Task: estimate the PBE+D3(BJ) result for wurtzite MgSe (P6_3mc).
Answer: unit cell volume 103.3 Å³, number of formula units Z 2 and volume per atom 25.83 Å³

Q: What does DFT (PBE) give for tetragonal Pt2Si?
A: The unit cell volume is 94.50 Å³, the number of formula units Z is 2 and the volume per atom is 15.75 Å³.